crystal	symmetry	system	theory	remark	result
La2FeIr4Ga3	P-4m2	-	PET-OMat-S (machine-learned potential)	not the ground state	G_Hill 34.44 GPa; Young's modulus (Voigt–Reuss–Hill average) 94.96 GPa; elastic modulus C11 171.1 GPa; elastic modulus C12 97.35 GPa; elastic modulus C13 114.6 GPa; elastic modulus C33 184.0 GPa
LiBr·H2O	Cmcm	H migration by the interstitial mechanism, charge: 1, path: the easiest that leads in all three directions	r2SCAN on a learned potential's paths	-	activation energy for migration in all three dimensions 0.38 eV
chromium cobalt carbide Cr₂CoC	Pnma	-	DFT (r2SCAN)	-	first-neighbor distance r(Co–C) 1.88 Å; first-neighbor distance r(Cr–C) 2.10 Å
romarchite (SnO)	-	gallium incorporated on the tin sublattice neighboring gallium incorporated on the tin sublattice	DFT (r2SCAN)	-	binding energy E_b (> 0 is attractive) for Ga(Sn)¹⁻ + Ga(Sn)¹⁻ → (Ga(Sn)–Ga(Sn))²⁻ -0.19 eV